r2SCAN+U+rVV10 predicts that Ni₂FeO₃F (C2/m, no. 12) has a unit cell volume (28 atoms) of 289.5 Å³ and a volume per atom of 10.34 Å³.
PBEsol predicts that MgCdW₂O₈ (P2, no. 3) has a unit cell volume of 141.4 Å³, a number of formula units Z of 1 and a volume per atom of 11.78 Å³.
r²SCAN gives BaAcGaO4 (I4mm) a unit cell volume of 206.1 Å³ and a number of formula units Z of 2.
PET-MAD-S 1.6 (machine-learned potential) gives Au₃CuBi₄ (P2/m, no. 10) a unit cell volume (8 atoms) of 197.4 Å³.
PBE predicts that PbLaNi₂S₆ (Fm-3m, no. 225) has a unit cell volume of 768.5 Å³, a number of atoms in the cell of 40 and a volume per atom of 19.21 Å³.
PET-OMAD-S (machine-learned potential) predicts that PbGeSiN₄ (I2₁2₁2₁, no. 24) has a unit cell volume of 347.9 Å³ and a number of atoms in the cell of 28.
PBE gives K₂CuP (Cmcm, no. 63) a unit cell volume of 429.8 Å³, a number of atoms in the cell of 16 and a volume per atom of 26.86 Å³.
PBEsol gives ordered Sr₀.₇₅Ca₀.₂₅AuSb (Fmm2, no. 42) a unit cell volume (48 atoms) of 1308 Å³.